Computed values

SevenNet-l3i5 (machine-learned potential) predicts that pyrochlore O7Y2Zr2 (uniaxial ε_[001] = +3.6%, ε⊥ = 0) has an E(ε) − E(0) of 15.79 meV per atom and a σ (uniaxial, tension positive) of 10.22 GPa. PBEsol+D3(BJ) predicts that ordered Ga0.5Al0.5As [#156] ((0001) plane strained biaxially by +1.5%) has an E(ε) − E(0) of 5.181 meV per atom and a mean in-plane normal stress in the tension-positive convention of 2.437 GPa. PET-OMat-S (machine-learned potential) predicts that CoFeNi2 [#139] ((001) plane strained biaxially by +1.2%) has an E(ε) − E(0) of 2.555 meV per atom and a mean in-plane normal stress in the tension-positive convention of 2.988 GPa. PBEsol gives CuNiSbS3 [P212121] (+0.5% biaxial strain in the (001) plane) an E(ε) − E(0) of 0.174 meV per atom and a mean in-plane normal stress in the tension-positive convention of 0.432 GPa. HSE06 gives rock-salt CdSe ((110) plane strained biaxially by -1.2%) an E(ε) − E(0) of 2.527 meV per atom and a mean in-plane normal stress in the tension-positive convention of -1.484 GPa. BEEF-vdW predicts that hexagonal-diamond Ge [#194] (strained +3% in shear between [0001] and [11-20]) has an E(ε) − E(0) of 2.439 meV per atom and a tangential stress of 1.069 GPa. SevenNet-0 (machine-learned potential) predicts that CCo2Sc [#180] (under uniaxial strain of +1.2% in the [1-100] direction) has an E(ε) − E(0) of 0.393 meV per atom and a σ (uniaxial, tension positive) of 0.902 GPa. r²SCAN gives O12Pb5Sn3 [#1] ((001) plane strained biaxially by +0.5%) an E(ε) − E(0) of 0.418 meV per atom and a mean in-plane normal stress in the tension-positive convention of 0.903 GPa. SevenNet-0 (machine-learned potential) gives B1 BaO (under uniaxial strain of +2.4% in the [001] direction) an E(ε) − E(0) of 2.941 meV per atom and a σ (uniaxial, tension positive) of 1.720 GPa. Stillinger-Weber (force field) gives TeZn (strained +4.5% in shear between [001] and [110]) an E(ε) − E(0) of 4.171 meV per atom and a tangential stress of 1.050 GPa. MS-PBEl predicts that AgAlO2 [#194] (uniaxial ε_[0001] = +3%, ε⊥ = 0) has an E(ε) − E(0) of 12.92 meV per atom and a σ (uniaxial, tension positive) of 12.10 GPa. rev-vdW-DF2 predicts that theta-TaN [P-6m2] (+4.5% shear strain between [1-100] and [11-20]) has an E(ε) − E(0) of 15.87 meV per atom and a tangential stress of 10.63 GPa. PET-OMAD-S (machine-learned potential) predicts that Ir5Ni [#65] ((001) biaxial strain, ε∥ = +2%, ε⊥ = 0) has an E(ε) − E(0) of 26.03 meV per atom and a mean in-plane normal stress in the tension-positive convention of 14.63 GPa. MACE-MPA-0 (machine-learned potential) gives Nb3Au2 [I4/mmm] (+1.2% biaxial strain in the (001) plane) an E(ε) − E(0) of 4.280 meV per atom and a mean in-plane normal stress in the tension-positive convention of 3.171 GPa. r²SCAN predicts that CsF6KPb [#156] ((0001) biaxial strain, ε∥ = -3%, ε⊥ = 0) has an E(ε) − E(0) of 7.216 meV per atom and a mean in-plane normal stress in the tension-positive convention of -2.314 GPa. PET-OMat-S (machine-learned potential) gives InMnPt6 [#123] (strained +1.8% in shear between [110] and [001]) an E(ε) − E(0) of 1.127 meV per atom and a tangential stress of 1.263 GPa. PET-OMAD-S (machine-learned potential) gives Hg3SeTe2 [#119] (under uniaxial strain of -1.5% in the [100] direction) an E(ε) − E(0) of 0.844 meV per atom and a σ (uniaxial, tension positive) of -0.561 GPa. PBEsol predicts that BiNaO6Ti2 [#146] ((0001) plane strained biaxially by +1.2%) has an E(ε) − E(0) of 3.135 meV per atom and a mean in-plane normal stress in the tension-positive convention of 3.802 GPa. r²SCAN gives ordered Mg0.5Zn0.5O [#156] ((0001) plane strained biaxially by -2%) an E(ε) − E(0) of 6.871 meV per atom and a mean in-plane normal stress in the tension-positive convention of -4.660 GPa. SCAN+rVV10 gives cinnabar (HgS) [#154] (under uniaxial strain of +0.75% in the [0001] direction) an E(ε) − E(0) of 0.166 meV per atom and a σ (uniaxial, tension positive) of 0.309 GPa. PBEsol predicts that BiCa2CdP [#36] (under uniaxial strain of -2.25% in the [100] direction) has an E(ε) − E(0) of 3.594 meV per atom and a σ (uniaxial, tension positive) of -1.870 GPa. r2SCAN+D3(BJ) gives tetragonal GeO2 (strained +4.5% in shear between [001] and [110]) an E(ε) − E(0) of 9.445 meV per atom and a tangential stress of 7.280 GPa. GFN1-xTB (tight binding) gives GaN [R3m] (+1.6% biaxial strain in the (0001) plane) an E(ε) − E(0) of 4.268 meV per atom and a mean in-plane normal stress in the tension-positive convention of 3.216 GPa. LDA predicts that Mg3BN3 [P4/mmm] (-2% biaxial strain in the (001) plane) has an E(ε) − E(0) of 8.822 meV per atom and a mean in-plane normal stress in the tension-positive convention of -6.776 GPa.